Calculated properties

Sr3YRhO6 (space group R-3c), Rh 3d5/2 core level by HSE06 → binding energy relative to the valence band maximum 306.40 eV
CaAg₂O₄ (space group I4₁/a, No. 88), point defect Agᵢ by r2SCAN with HSE06 band edges (remark: further charges may be stable) → no. of unpaired e⁻ (charge +3) 0.00, no. of unpaired e⁻ (charge +2) 1, no. of unpaired e⁻ (charge +1) 0.00
La₆CrGe₂S₁₄ (space group P1, No. 1), at 300 K by r2SCAN → phonon frequency below which 50% of the heat is carried 35 cm-1, phonon frequency below which 90% of the heat is carried 67 cm-1
Li₂Cu₂(SO₄)₃ (space group C2/c, No. 15) by r2SCAN+U → d_NN(S–O) 1.45 Å, d_NN(Cu–O) 1.95 Å, d_NN(Li–O) 2.00 Å
Y₄PtGe₈ (space group Pmm2, No. 25) by r2SCAN → imaginary dielectric function ε_2 (interband only) at 3 eV 14, imaginary dielectric function ε_2 (interband only) at 5 eV 9.5
CsAgO (space group I4/mmm, No. 139), (110) face, outermost layer 2 Cs, subsurface AgO₂, from the bulk band edges by r2SCAN+rVV10 → surface electron affinity χ 1.24 eV
Ba3Au3Ag2 (space group Cmcm), (110) surface, 8.8 Å film by LDA → workfunction 1.76 eV
Sr2CeIrO6 (space group P21/c) by r2SCAN → bulk modulus 151 GPa
Mg₂NiCl₆ (space group C2/m, No. 12) by r2SCAN+U+rVV10 → effective mass of electrons 6.90 m_e
C₆H₄N₂O₄ (space group P2₁/c, No. 14) by r2SCAN+rVV10 → average QTAIM charge of C 0.10 e, average QTAIM charge of H 0.15 e, average QTAIM charge of O -0.48 e, average QTAIM charge of N 0.39 e
C₁₄H₆Mn₂O₆ (space group P-1, No. 2), at 6 GPa by PBEsol+DMFT → long-time d-shell moment in the paramagnet (maximum over sites) 0.053 μB, maximum equal-time d-shell moment 1.649 μB
Hf2GeO6 (space group P42/mnm) by HSE06 → average volume per atom 11.4 Å3/atom
Li3PaU2S6 (space group C2/m) by r2SCAN → calculated bandgap energy 0.00 eV
PbIn₂I₂Br₂ (space group C2/m, No. 12) by r2SCAN+rVV10 → effective electron mass in the b direction 0.27 m_e, effective mass of electrons at an angle of 11° to the crystallographic a axis 0.68 m_e, m_e* (11° from c*) 1.8 m_e
tetragonal InGaP₂(100) [zincblende (110)]/cubic GaAs(110) by r2SCAN+rVV10 with HSE06 band edges (remark: not checked against measurements) → band offset VBM(InGaP₂) − VBM(GaAs) -0.41 eV, band offset CBM(InGaP₂) − CBM(GaAs) 0.07 eV; vs experiment: the interface of GaAs with In0.5Ga0.5P: conduction band offset = 0.12 eV (In0.5Ga0.5P's edge is the higher); the interface of In0.5Ga0.5P with GaAs: valence band offset = 0.24 eV (in size, capacitance profiling)
BaCoAs₂ (space group Fmm2, No. 42) by r2SCAN → resistivity × MFP, worst axis 277 ×10⁻¹⁶ Ω m²
Rb3GdBr6 (space group C2) by HSE06 → calculated minimum direct band gap 5.62 eV
Ba₄SnF₁₀ (space group I4/m, No. 87) by HSE06 → calculated bandgap energy 6.00 eV
CaCoAuSiGe (space group P-4m2), 2 + 2 superlattice by PET-OMat-S (machine-learned potential) → average volume per atom 17.9 Å3/atom
BaCuScTeSe₂ (space group Cmcm, No. 63), conduction electrons by HSE06 + spin-orbit coupling → thermopower S with 1e+18 carriers/cm³ at 900 K -539 μV K⁻¹, thermopower S with 1e+19 carriers/cm³ at 900 K -400 μV K⁻¹, thermopower S with 1e+20 carriers/cm³ at 900 K -212 μV K⁻¹, thermopower S with 1e+21 carriers/cm³ at 900 K -77 μV K⁻¹
Rb₂LiUCl₆ (space group Fm-3m, No. 225) by r2SCAN+U → highest nuclear quadrupole resonance frequency of chlorine 2.72 MHz
Mo₃RhB₃ (space group Cmcm, No. 63) by r2SCAN → shear modulus G 179 GPa, tensile modulus 451 GPa, Poisson ratio (ν) 0.26, density 9.22 g/cm^3, bulk modulus B 313 GPa, A_U 0.17
AgFeS₂ (space group I-42d, No. 122) by r2SCAN → energy above the hull (EAH) 0.0 meV atom⁻¹, atomization energy per atom 3.80 eV/atom, density 4.55 g/cm^3; vs experiment: density = 4.53 g/cm³ (chalcopyrite)
FeAlGe (space group P4/nmm, No. 129) by r2SCAN → calculated bandgap energy 0.00 eV